First-principles data

Li on Cd's site in CdZn3Se4 (space group P-43m) (in the growth that favours it most) was studied in r2SCAN with HSE06 band edges (remark: further charges may be stable), where its formation energy (EF = Eg/2) equals 0.05 eV.
Within r2SCAN with HSE06 band edges, Bi vacancy in BiTeO4 (space group C2) (site 4c at 0.23 0.51 0.1, in the growth that favours it most) (remark: further charges may be stable) is found to have a formation energy (EF = Eg/2) of 4.73 eV.